Compound, Space group, Case, Functional, Result
Heusler AlCu2Zr, -, -, PET-OMAD-S (machine-learned potential), lowest optical phonon at the zone centre (negative if imaginary) 128.5 cm⁻¹; mean linear thermal expansion coefficient at 300 K 13.03 10⁻⁶/K; mean Grüneisen parameter at 300 K 1.876; heat capacity at constant pressure at 300 K 95.76 J/(mol K); entropy at 298.15 K 136.00 J/(mol K)
CaCsLaTe3, "Cmcm, no. 63", element: Cs, "a learned potential, harmonic, on a structure that the potential relaxed and DFT didn't", ratio of the lowest phonon gap's upper edge to its lower (1 if there is no gap) by a learned potential 1.38; zero-point energy by a learned potential 18.1 meV per atom; vibrational entropy at 298 K by a learned potential 297.0 J/(mol K); mean frequency of Cs's vibrations by a learned potential 44 cm⁻¹; root-mean-square displacement of Cs along one axis at 298 K by a learned potential 0.217 Å